Computed values

According to HSE, hexagonal TiFeAs (space group P-62m) has a density of states within about 0.2 eV of the Fermi level of 0.359 states/eV per atom.